DFT results

formula & space group & case & theory & average isomer shift relative to CaSnO3 or SnO2 [mm/s] \\
\hline
MgNi2Sn2 & Pmmn & 119Sn Mössbauer spectrum & r²SCAN & 1.67 \\
Cu6Zn3Sn3Se4S8 & Cm, #8 & 119Sn Mössbauer spectrum & r²SCAN & 1.73 \\
Tl2Sn3Te4 & C2/m, #12 & 119Sn Mössbauer spectrum & r²SCAN+rVV10 & 3.38 \\
RhGaSn3 & C2/m, #12 & 119Sn Mössbauer spectrum & r²SCAN & 2.32 \\
Sc2Ti3Sn4 & P21/c & 119Sn Mössbauer spectrum & r²SCAN & 1.78 \\
Ba3Sn11 & Immm & 119Sn Mössbauer spectrum & r²SCAN & 2.62 \\
La2IrSn2 & C2/m, #12 & 119Sn Mössbauer spectrum & r²SCAN & 1.86 \\